CdZnCa₈Ba₂ (#139) by DFT-PBEsol => volume of the unit cell 907.9 Å³, number of atoms in the cell 24
Al₃Nb₂Hf₄C₃ (#15) by DFT-r2SCAN => volume of the unit cell (48 atoms) 757.0 Å³
Ru3Rh (P63/mmc) by DFT-PBEsol => volume of the unit cell (Z = 2) 106.8 Å³
In12RhV3O28 (P1) by DFT-r2SCAN => volume of the unit cell (Z = 1) 529.3 Å³, volume per atom 12.03 Å³
HgAuCsSe₂ (#67) by DFT-PBEsol => volume of the unit cell 612.4 Å³, number of formula units Z 4
Ca4Ti2Ta3N9 (P-3m1) by DFT-r2SCAN => volume of the unit cell (18 atoms) 208.8 Å³
ZnCdSn2As4 (I-4) by rev-vdW-DF2 => volume of the unit cell 448.6 Å³, number of formula units Z 2, volume per atom 28.04 Å³
CaC₆ (#221) by MACE-MPA-0 (machine-learned potential) => volume of the unit cell (Z = 1) 50.74 Å³
Ba2YInTe5 (Cmc21) by DFT-PBE => volume of the unit cell (Z = 4) 1344 Å³, volume per atom 37.32 Å³
KClF₂ (#12) by DFT-PBEsol => volume of the unit cell 177.4 Å³, number of formula units Z 2
Hg₂Mg₂Ca (#139) by DFT-PBEsol => volume of the unit cell (Z = 2) 242.6 Å³
GaRu₂Sc₃ (#123) by TM => volume of the unit cell 101.9 Å³, number of atoms in the cell 6, volume per atom 16.98 Å³